First-principles data

| crystal | functional | log10 of the midgap density of states [per eV and cm²] | separation work [J/m2] |
|---|---|---|---|
| Al on H on 2-plane GaP on Si(110) | DFT-PBEsol | 13.41 | 0.291 |